First-principles data

formula & space group & case & functional & remark & result \\
\hline
tetragonal RbPbIBr2 & P4/mbm, tetragonal & - & HSE06 hybrid DFT & - & calculated minimum direct energy gap 2.14 eV; calculated band gap in the presence of spin-orbit coupling 1.28 eV; calculated minimum vertical band gap in the presence of SOC 1.28 eV \\
triclinic Sc12Ir3Br16 & P-1, triclinic & - & HSE06 hybrid DFT & - & calculated minimum direct energy gap 0.21 eV \\
triclinic C12H11BrN2O2S & P-1, triclinic & - & r2SCAN+rVV10 & - & principal EFG component Vzz at the S site 17.4 ×10²¹ V/m²; sulfur electric field gradient (EFG) asymmetry parameter 0.59; magnitude of the S quadrupole coupling constant 29.3 MHz; highest-frequency S NQR line 15.5 MHz; principal EFG component Vzz at the Br site 6.03 ×10²¹ V/m²; bromine electric field gradient (EFG) asymmetry parameter 0.43 \\
orthorhombic CaVSb2O8 & Cmmm, orthorhombic & - & r2SCAN+U & - & principal EFG component Vzz at the Ca site 2.80 ×10²¹ V/m²; calcium electric field gradient (EFG) asymmetry parameter 0.49; magnitude of the Ca quadrupole coupling constant 2.76 MHz; highest-frequency Ca NQR line 0.577 MHz; principal EFG component Vzz at the V site -8.50 ×10²¹ V/m²; vanadium electric field gradient (EFG) asymmetry parameter 0.07 \\
triclinic MnSn3 & P-1, triclinic & - & r2SCAN meta-GGA & - & ρλ along the worst axis 34.9 ×10⁻¹⁶ Ω m² \\
orthorhombic Ce2ZrSe5 & Pnma, orthorhombic & - & r2SCAN meta-GGA & - & mh* along b 8.0 m_0; hole effective mass along c 32 m_0; hole effective mass along a 36 m_0 \\
ZrTe0.75Se2.25 & P21/m, monoclinic & statistically disordered mixed crystal & r2SCAN+rVV10 & - & E_mix 16.9 meV atom⁻¹; ΔH_mix/[x(1 − x)] 0.120 eV per shared site; mass density 5.85 g/cm³; unit-cell volume increase over the Vegard value 2.0 % \\
MgTi4N4 & I4/m & spin-orbit: if heavy & phonons alone in r2SCAN, at 300 K & - & resistivity due to phonon scattering at 300 K, calculated with the r2SCAN functional and any correction for spin-orbit interaction 20.21 uOhm cm; r2SCAN electron mean free path at 300 K, including any spin-orbit correction 7.2 nm \\
Zn2SnTe4 & P-42m & - & r2SCAN+rVV10 & - & nearest-neighbour bond length d(Zn–Te) 2.65 Å; nearest-neighbour bond length d(Sn–Te) 2.78 Å \\
BaGaF5 & P212121 & at 300 K & r2SCAN meta-GGA & - & a-axis lattice thermal conductivity of a single 100 nm grain 1.1 W m⁻¹ K⁻¹; κL along b in a single 100 nm grain 1.1 W m⁻¹ K⁻¹; κL along c in a single 100 nm grain 1.1 W m⁻¹ K⁻¹ \\
monoclinic K4CrO4(NO3)2 & P21/c, monoclinic & - & r2SCAN shifted to the HSE06 gap & - & RI at 589 nm (vibration direction 7° from a) 1.67; real part of the refractive index for E ∥ b at 589 nm 1.72; refractive index at 589 nm for light polarized nearly perpendicular to the ab plane 1.74 \\
Fm-3m Au(111) on Cmcm YGe(010) & - & - & r2SCAN+rVV10 & - & interfacial work of separation 2.34 J/m^2; minimum distance across the interface d_min 2.67 Å; interfacial contact potential 2.60 eV \\
rhombohedral In4GaP2Sb3 & R3m, rhombohedral & (0001) plane strained biaxially by +1% & r2SCAN meta-GGA & without LO-TO splitting & ω_max(Γ) 334 cm-1 \\
orthorhombic RhOF & Pmmn, orthorhombic & - & r2SCAN+rVV10 & - & conduction-band effective mass 0.44 m_0 \\
tetragonal ZnGaAlTe4 & I-4, tetragonal & at a temperature of 300 K & r2SCAN+rVV10 & - & 50% quantile of the κL-weighted phonon frequency distribution for a 100 nm grain size 43 cm-1; 90% quantile of the κL-weighted phonon frequency distribution for a 100 nm grain size 77 cm-1 \\
rhombohedral Rb4ScPu3Se8 & R-3m, rhombohedral & - & r2SCAN+rVV10 & - & opposite-spin valence band edge below the VBM 1.25 eV; E_CBM(opposite spin) − E_CBM 0.57 eV \\
monoclinic GaTaO4 (gallium tantalate) & C2/m, monoclinic & (1 1 0) facet, d_slab = 7.2 Å & HSE06 hybrid DFT & - & surface electron affinity (EA) 2.72 eV \\
tetragonal MgGeP2 (magnesium germanium phosphide) & I-42d, tetragonal & P_i defect, optimal growth conditions for forming the defect & r2SCAN with HSE06 band edges & - & formation energy with the Fermi level at midgap 2.51 eV \\
Sr(OH)Br·4H2O & P-1 & - & HSE06 hybrid DFT & - & calculated minimum direct energy gap 5.52 eV; calculated band gap in the presence of spin-orbit coupling 5.46 eV \\
Ca2CuO2Br2 & I4/mmm & - & r2SCAN+rVV10 & - & effective mass of electrons in the (001) plane 0.83 m_0 \\
Li2Ni3RhO8 & C2/m & - & r2SCAN+U & - & principal EFG component Vzz at the Li site -0.045 ×10²¹ V/m²; lithium electric field gradient (EFG) asymmetry parameter 0.31; magnitude of the Li quadrupole coupling constant 0.044 MHz; highest-frequency Li NQR line 0.022 MHz; principal EFG component Vzz at the Rh site -3.06 ×10²¹ V/m²; rhodium electric field gradient (EFG) asymmetry parameter 0.17 \\
monoclinic strontium metaniobate & - & Tb_Sr defect & r2SCAN with HSE06 band edges & further charges may be stable & number of unpaired spins in the +1 charge state (4f electrons not counted) 0.00; number of unpaired spins in the 0 charge state (4f electrons not counted) 1 \\
BaAuSn2 & Cmcm & - & r2SCAN meta-GGA & - & orbital-resolved DOS at EF for Ba 5d (eV⁻¹ per Ba atom) 0.35; orbital-resolved DOS at EF for Au 5d (eV⁻¹ per Au atom) 0.057; orbital-resolved DOS at EF for Sn 5s (eV⁻¹ per Sn atom) 0.023; orbital-resolved DOS at EF for Sn 5p (eV⁻¹ per Sn atom) 0.32 \\
Pnnm Bi2O2S(021) on R-3m Ba2PCl(01-12), fit 2 & - & - & r2SCAN+rVV10 & - & interfacial work of separation 0.731 J/m^2; minimum distance across the interface d_min 2.53 Å; interface dipole (ID) 1.77 eV \\